Ba2AsTaO6 (space group Fm-3m, no. 225); TPSS; volume of the unit cell 574.9 Å³; number of atoms in the cell 40
Mg8Ga2Ge (space group C2/m, no. 12); r2SCAN meta-GGA; volume of the unit cell (Z = 2) 459.4 Å³; volume per atom 20.88 Å³
IrCuAl2 (space group Cmme, no. 67); r²SCAN+rVV10; volume of the conventional unit cell 211.2 Å³; number of atoms in the cell 16
LaOBr (lanthanum oxybromide) (space group P4/nmm, no. 129); r²SCAN+D3; unit cell volume 127.7 Å³; number of formula units Z 2
KScTe4 (space group P4/nbm, no. 125); DFT (PBEsol); unit cell volume 373.5 Å³; number of atoms in the cell 12
SrCu3S2O2 (space group Amm2, no. 38); MACE-MPA-0 (machine-learned potential); unit-cell volume 284.0 Å³; number of atoms in the cell 16; volume per atom 17.75 Å³
KNb13O33 (space group Pmmm, no. 47); DFT (PBEsol); unit cell volume 706.9 Å³; number of atoms in the cell 47
w-aluminum nitride; DFT (PBE); unit cell volume 42.82 Å³; number of atoms in the cell 4